Computed values

Ni<sub>12</sub>CoSn<sub>3</sub> (No. 123)
functional: DFT (PBEsol)
remark: another spin order may be lower
total spin moment: 4.68 μB/formula unit

ZrLi<sub>2</sub>I<sub>6</sub> (No. 148)
functional: HSE06+D3
total spin moment: 0.00 μB/formula unit

Hg2Cd2ZnTe5 (Cm)
functional: r2SCAN+rVV10
total spin moment: 0.00 μB/formula unit

RuAgBa<sub>2</sub>O<sub>6</sub> (No. 12)
functional: r2SCAN meta-GGA
total spin moment: 0.00 μB/formula unit

CoLi<sub>3</sub>C<sub>4</sub> (No. 71)
functional: r2SCAN+rVV10
total spin moment: 0.32 μB/formula unit

Sn<sub>2</sub>InCuPt<sub>2</sub>Hf<sub>3</sub> (No. 44)
functional: r2SCAN meta-GGA
total spin moment: 0.00 μB/formula unit

ZnMoHf (No. 74)
functional: r2SCAN meta-GGA
total spin moment: 0.00 μB/formula unit

Co3O4 (Fd-3m)
functional: r2SCAN+U
total spin moment: 0.00 μB/formula unit

Ba8Sr8Ca7GdMo8O47N (P1)
functional: r2SCAN meta-GGA
remark: the magnetic order is undecided
total spin moment: 7.00 μB/formula unit

Nb<sub>2</sub>HfC<sub>3</sub> (No. 129)
functional: r2SCAN meta-GGA
total spin moment: 0.00 μB/formula unit

AgLuBaTe<sub>3</sub> (No. 63)
functional: r2SCAN meta-GGA
total spin moment: 0.00 μB/formula unit

BaHf5Sn3 (I4/mmm)
functional: r2SCAN meta-GGA
remark: the magnetic order is undecided
total spin moment: 1.86 μB/formula unit

AlLiAs<sub>4</sub> (No. 22)
functional: r2SCAN+rVV10
total spin moment: 0.00 μB/formula unit

AlInMn (No. 69)
functional: DFT (PBE)
remark: another spin order may be lower
total spin moment: 1.84 μB/formula unit

Hg<sub>2</sub>P<sub>3</sub>Cl (No. 15)
functional: r2SCAN+rVV10
total spin moment: 0.00 μB/formula unit

tetragonal Ca$_{3}$VRuO$_{7}$ (I4mm)
functional: PBE+U
total spin moment: 0.00 μB/formula unit

C<sub>14</sub>H<sub>28</sub>N<sub>4</sub>O<sub>18</sub>S<sub>2</sub>V<sub>2</sub> (No. 2)
functional: r2SCAN+rVV10
total spin moment: 0.00 μB/formula unit

Fe<sub>2</sub>Pd (No. 69)
functional: DFT (PBE)
remark: another spin order may be lower
total spin moment: 5.83 μB/formula unit

CuSO<sub>4</sub> (No. 11)
functional: HISS
remark: not the ground state
total spin moment: 1.00 μB/formula unit

BaMn2Ge2 (I4/mmm)
functional: r2SCAN meta-GGA
total spin moment: 0.00 μB/formula unit

MnBaO<sub>3</sub> (No. 186)
functional: revTPSS
remark: in its own antiferromagnetic order
total spin moment: 0.00 μB/formula unit

Bi<sub>4</sub>Po<sub>3</sub> (No. 166)
functional: optB86b-vdW
total spin moment: 0.00 μB/formula unit

ZnSn2O5 (Cmcm)
functional: HSE06 hybrid DFT
total spin moment: 0.00 μB/formula unit

Sc<sub>2</sub>B<sub>2</sub>Se (No. 166)
functional: r2SCAN meta-GGA
total spin moment: 0.00 μB/formula unit

Ni<sub>3</sub>Fe<sub>2</sub>Mn (No. 123)
functional: r2SCAN+rVV10
remark: another spin order may be lower
total spin moment: 10.52 μB/formula unit

ZnNaSi (No. 129)
functional: r2SCAN meta-GGA
total spin moment: 0.00 μB/formula unit

RbLiCoCl4 (P21/m)
functional: r2SCAN+U+rVV10
total spin moment: 0.00 μB/formula unit

scheelite-type LuPO<sub>4</sub>
functional: r2SCAN meta-GGA
total spin moment: 0.00 μB/formula unit

BaCs<sub>2</sub>Ge<sub>4</sub> (No. 115)
functional: r2SCAN+rVV10
total spin moment: 0.36 μB/formula unit

VSn2S4Se2 (P3m1)
functional: PBE+D3(BJ)
remark: another spin order may be lower
total spin moment: 1.03 μB/formula unit

CdAg<sub>2</sub>At<sub>4</sub> (No. 121)
functional: r2SCAN+rVV10
total spin moment: 0.00 μB/formula unit

NiMnLiGe (No. 216)
functional: DFT (PBE)
total spin moment: 0.00 μB/formula unit